MgNi2Te3 in No. 182, biaxial ε∥ = +1.6%, (0001) plane | PBEsol | volume 20.4 Å³/atom
diamond cubic Si in Fd-3m, C on Si's site next to a vacancy of Si | HSE06 (remark: another spin is within 0.1 eV) | net spin moment (charge 0) 0 μB | net spin moment (charge -2) 0 μB